We ran PBE+D3(BJ) on Ge2S3Se in P3m1, trigonal and found that its unit cell volume is 119.9 Å³, its number of formula units Z is 1 and its volume per atom is 19.98 Å³.

When Ca3YPd4 in P4/mmm, tetragonal is calculated with PBEsol, the unit-cell volume is 167.5 Å³ and the number of atoms in the cell is 8.

When Cu2CoI4 in Fmm2, orthorhombic is calculated with PBEsol, the unit cell volume (Z = 4) is 810.4 Å³.

When antiperovskite Ca3SnO in Pm-3m, cubic is calculated with PBEsol, the unit cell volume is 109.2 Å³ and the number of atoms in the cell is 5.